Calculated properties

Au on Si's site in amorphous Si2N2O (mean over sites) was studied in DFT-HSE06 (remark: this method missed its lab check in oxides; a learned potential made the glass; only 3 of 6 sites gave a value), where its E_vert(0→-1) referenced to the valence band maximum equals 2.61 eV, its unrelaxed charge transition level, energy below E_CBM, 0 → -1 in the 0 geometry equals 2.26 eV, its E_vert(-1→0) referenced to the valence band maximum equals 0.75 eV and its unrelaxed charge transition level, energy below E_CBM, -1 → 0 in the -1 geometry equals 4.13 eV.